Compound; Method; σ_a/τ (undoped, 300 K) [×10¹⁸ per Ω m s]; σ_a/τ (undoped, 600 K) [×10¹⁸ per Ω m s]; σ_a/τ (undoped, 900 K) [×10¹⁸ per Ω m s]; Conductivity-to-relaxation-time ratio (undoped, c direction, 300 K) [×10¹⁸ per Ω m s]; Conductivity-to-relaxation-time ratio (undoped, c direction, 600 K) [×10¹⁸ per Ω m s]; Conductivity-to-relaxation-time ratio (undoped, c direction, 900 K) [×10¹⁸ per Ω m s]
TlSe-type In₀.₅Ga₀.₅Se; HSE06 + SOC; 0.28; 1.6; 3.7; 0.22; 1.5; 3.8